Simulation summary

crystal  space group  theory  result
orthorhombic GaInTeS2  Cmc2_1, #36  HSE06+D3(BJ)  volume of the conventional unit cell (20 atoms) 484.0 Å³
AgAu2TeSe3I  Cm  GGA-PBEsol  volume of the conventional unit cell (16 atoms) 430.6 Å³; volume per atom 26.91 Å³
monoclinic NbTaLu2O8  P2, #3  GGA-PBEsol  volume of the conventional unit cell 140.7 Å³; number of atoms in the cell 12
trigonal BiAl2Rh2  P3m1, #156  r2SCAN+rVV10  volume of the conventional unit cell 1408 Å³; number of atoms in the cell 80; volume per atom 17.60 Å³